| formula | symmetry | case | functional | result | observed |
|---|---|---|---|---|---|
| Cs2ThCl6 | P-3m1 | - | r2SCAN+rVV10 | density 4.01 g/cm³; energy above competing phases -80 meV/atom; cohesive energy 4.31 eV/atom | - |
| F8NpTl3 | I4/mmm, #139 | - | r2SCAN | density 7.34 g/cm³; energy above competing phases 41 meV/atom; cohesive energy 4.27 eV/atom | - |
| SrO (strontium monoxide) | P6_3/mmc, #194 | - | the Bethe-Salpeter equation (on r2SCAN's bands) | binding energy of the lowest singlet exciton by the Bethe-Salpeter equation 0.653 eV; height of the first bright exciton above the lowest singlet 188 meV; total oscillator strength of the first bright exciton 1.76 per nm³; best-polarised oscillator strength of the first bright exciton 5.3 per nm³; height of the lowest singlet exciton above the lowest triplet 36.3 meV | - |
| GeIn2Te4 | R-3m, #166 | sheet, number of layers: 1 | LDA | cleavage energy 0.22 J/m2 | - |
| Cs3AuO (caesium auride oxide) | P6_3/mmc, #194 | - | r2SCAN+rVV10 | formation energy -0.87 eV/atom | - |
| AuBiRa2 | Fm-3m, #225 | - | HSE06 | calculated band gap 0.88 eV | - |
| C6LuY2 | I4/mmm, #139 | - | r2SCAN | magnetic moment 0.00 μB/atom | - |
| F6HLu2Na | C2/m, #12 | - | HSE06 | calculated least direct gap 6.45 eV; density 6.42 g/cm³; energy above competing phases 27 meV/atom | - |
| α-yttrium sulfofluoride | P4/nmm, #129 | - | r2SCAN | density 4.78 g/cm³; energy above competing phases -17 meV/atom; cohesive energy 6.00 eV/atom | density 4.79 g/cm³ (tetragonal PbFCl type, X-ray density) |
| Si incorporated in Ge(001) at ε = +0.5% under I exposure with Δμ(I) = −0.28 eV | - | - | r2SCAN | surface energy 0.587 J/m²; distance to a phase boundary 0.41 eV; segregation energy -0.0917 eV | - |
| MnNSbU | P4/nmm, #129 | - | r2SCAN+rVV10 | volume 19.1 Å³/atom | - |
| Br4C3GeLi2 | P3m1, #156 | - | r2SCAN+rVV10 | volume 21.7 Å³/atom | - |